DFT results

crystal & space group & functional & formation enthalpy [eV atom⁻¹] \\
\hline
KBa2Bi2O7 & I4mm, no. 107 & r²SCAN+rVV10 & -1.97 \\
TlLiCu2Br4 & I222 & PBEsol & -0.78 \\
KAg2SbS4 & I-42m, no. 121 & rev-vdW-DF2 & -0.39 \\
Sr3Ni4Al2 & C2/m, no. 12 & r2SCAN & -0.23 \\
niobium dioxyfluoride (NbO2F) & Cc, no. 9 & HSE06+D3(BJ) & -2.84 \\
Sc4CON2 & R-3m, no. 166 & r2SCAN & -2.11 \\
Ca4SnAs & P4/mmm, no. 123 & r2SCAN & -0.91 \\
ZrTi2Sb & Cmcm & r2SCAN & -0.58 \\
Sc3CoSn2 & Pnma & r2SCAN & -0.57 \\
CsDyZnTe3 & Cmcm, no. 63 & optB88-vdW & -1.15 \\
In3BN4 & P-43m, no. 215 & r2SCAN & -0.07 \\
AlBP2 & Pmn2_1, no. 31 & AM05 & -0.25 \\